* chalcopyrite AgAlTe<sub>2</sub>, N substituting for Te (N<sub>Te</sub>): hybrid DFT (HSE06) transition level above valence band (0/-1) 0.07 eV, transition level below conduction band (0/-1) 2.05 eV
* Ba<sub>3</sub>Si<sub>2</sub>B<sub>6</sub>O<sub>16</sub> [P-1], interstitial H (H<sub>i</sub>): hybrid DFT (HSE06) transition level above valence band (+1/-1) 4.07 eV, transition level below conduction band (+1/-1) 3.30 eV